Calculated properties

r2SCAN+rVV10 with HSE06 band edges gives the point defect O_Br in PrOBr (space group P4/nmm) an emission linewidth at 300 K for electron capture by the 0 charge state of 0.64 eV.
SevenNet-0 (machine-learned potential) predicts that TaW2B2 (space group P4/mbm) has a formation enthalpy of -0.46 eV/atom.
DFT-HSE06 gives LiH (space group R3m) (-4.5% biaxial strain in the (0001) plane) a calculated energy band gap of 4.19 eV.
DFT-r2SCAN predicts that SnPd9Fe2 (space group P4/mmm) has a density of electronic states at ε_F of 0.46 per eV per atom.
DFT-r2SCAN predicts that YO (space group R-3m) has a first-step mass gain due to Mg uptake of 7.7 %.
r2SCAN with HSE06 band edges gives the point defect C_O in La3ONS2 (space group C2/m) (remark: further charges may be stable) a double acceptor level (-/2-) above E_v of 2.31 eV and a double acceptor level (-/2-) below E_c of 0.61 eV.
r2SCAN+rVV10 gives GeSbTe3 (space group R3m) an incompressibility of 33 GPa.
DFT-r2SCAN predicts that glassy iron-silicon-phosphorus (58 at.% Fe, 19 at.% Si and 23 at.% P) (remark: a learned potential made the glass) has a mass density of 6.347 g/cm³, an average number of nearest neighbors per atom of 10.945, an average nearest-neighbor bond length of 2.507 Å and a formation energy of -0.135 eV/atom.
r2SCAN+rVV10 gives AuAg2SbTe4 (space group P2/m) a total DOS at the Fermi energy calculated with SOC of 0.35 per eV per atom.
r2SCAN+rVV10 gives ZrAgNaCl6 (space group P-31c) an energy separation ΔE to the next valence band of 0.00 eV.
r2SCAN+rVV10 with HSE06 band edges gives Fd-3m ZnCr2O4(111) on P63/mmc MoTe2(0001) a valence band offset E_v(ZnCr2O4) − E_v(MoTe2) of -1.65 eV and a conduction band offset E_c(ZnCr2O4) − E_c(MoTe2) of 1.39 eV.
DFT-r2SCAN gives Sc3Au2Al3 (space group P-62m) a bare conduction-electron plasma energy E_p of 4.13 eV, a smallest principal Drude plasma energy ħω_p of 3.01 eV, a first (lowest) plasmon energy of 13.59 eV, a −ε′/ε″ (633 nm) of 0.20, a solar-weighted absorptance of an optically thick sample of 37 % and a T_vis of a 10 nm film of 25 %.
MEAM (force field) gives NiCo2Fe3Mn6 (space group Cm) (+1.5% biaxial strain in the (001) plane, other dimensions held) an E_strained − E_unstrained of 5.795 meV per atom and a mean in-plane stress σ_∥ (positive = tensile) of 5.039 GPa.
r2SCAN+U gives WLiO2 (space group C2/c) a formation enthalpy of -1.83 eV/atom.
DFT-HSE06 gives AlMgB4 (space group Pbam) a calculated energy band gap of 0.00 eV. As measured, AlMgB4 (phase not stated) has a band gap of 0 eV (a metal, no gap).
r2SCAN+U+rVV10 gives C8H18N2O12Se2V2 (space group P-1) an incompressibility of 24 GPa.